First-principles data

Task: estimate the r²SCAN+rVV10 result for L10 CoPt.
Answer: magnetic moment per formula unit 2.45 μB

Q: What does r²SCAN give for LaAg2Zn3 in P6/mmm?
A: The magnetic moment per formula unit is 0.00 μB.

Q: What does HSE give for NaIn(CO3)2 in P2/c?
A: The magnetic moment per formula unit is 0.00 μB.

Q: What does r²SCAN+rVV10 give for Ba2AuN in Fd-3m?
A: The magnetic moment per formula unit is 0.00 μB.

Task: estimate the r²SCAN+rVV10 result for InAlO2 in R-3m.
Answer: magnetic moment per formula unit 0.00 μB

Task: estimate the r²SCAN result for Sm2ZnSb4 in P-4m2 (remark: 4f moments left out).
Answer: magnetic moment per formula unit 0.00 μB

Task: estimate the r²SCAN result for CaCr3Ni4O12 in Im-3 (remark: another spin order may be lower).
Answer: magnetic moment per formula unit 12.0 μB

Task: estimate the r²SCAN+rVV10 result for K3Mg2Cl7 in I4/mmm.
Answer: magnetic moment per formula unit 0.00 μB

Task: estimate the HSE06+D3 result for Bi2MnTe4 in R-3m (remark: D3 may have made this false; in its own antiferromagnetic order).
Answer: magnetic moment per formula unit 0.00 μB

Task: estimate the r²SCAN+rVV10 result for Cu3NpBr8 in R-3m.
Answer: magnetic moment per formula unit 2.00 μB

Q: What does r²SCAN+rVV10 give for chalcopyrite MgSiP2 in I-42d?
A: The magnetic moment per formula unit is 0.00 μB.

Task: estimate the r²SCAN result for Lu2ReSi3 in P63/mmc.
Answer: magnetic moment per formula unit 0.00 μB

Task: estimate the r²SCAN result for Hf3FeGe3 in C2/m.
Answer: magnetic moment per formula unit 0.00 μB

Q: What does r²SCAN+U give for CaNi4O8 in R-3m?
A: The magnetic moment per formula unit is 0.00 μB.

Q: What does r²SCAN give for L10 FePt in P4/mmm?
A: The magnetic moment per formula unit is 3.52 μB.

Q: What does r²SCAN give for BaSrRe2O6 in P4/mmm?
A: The magnetic moment per formula unit is 0.00 μB.

Task: estimate the r²SCAN+rVV10 result for Na2PaF7 in C2/c.
Answer: magnetic moment per formula unit 0.00 μB

Q: What does r²SCAN give for CuZn2O3 in P63/mmc (remark: the magnetic order is undecided)?
A: The magnetic moment per formula unit is 1.00 μB.

Q: What does r²SCAN+U give for Ba2FeSbO6 in Fm-3m?
A: The magnetic moment per formula unit is 0.00 μB.

Q: What does r²SCAN give for Tl2Ir2O7 pyrochlore?
A: The magnetic moment per formula unit is 2.00 μB.

Task: estimate the r²SCAN result for Mn2Co2Ir2GaSi in P-4m2.
Answer: magnetic moment per formula unit 9.15 μB

Task: estimate the r²SCAN result for LiNiSb in P63/mmc.
Answer: magnetic moment per formula unit 0.00 μB

Q: What does r²SCAN give for Ti3RuGa2Ge3 in P63/mcm?
A: The magnetic moment per formula unit is 0.00 μB.

Task: estimate the r²SCAN result for Ca4N2S in Pnma.
Answer: magnetic moment per formula unit 0.00 μB